Computed values

[a search for hops corrected in HSE06 (with a learned potential, which alone relaxed some or all structures)] fergusonite GdNbO4, ion: H, by: interstitial, directions: 1: HSE06 migration barrier of interstitial H along the lowest-energy path = 0.411 eV